DFT results

Calculations on NbTaW (Imma) with PBEsol+DMFT yield an electronic specific heat coefficient of 3.189 mJ/(mol K²).